{"compound": "orthorhombic Co₄Al₂WMo", "space_group": "Amm2, orthorhombic", "method": "DFT (PBEsol)", "average DOS within approximately ±0.2 eV of the Fermi level [states/eV per atom]": 0.797, "spin polarization ratio near the Fermi energy [%]": -0.62, "maximum site-projected spin moment [μB]": 0.307}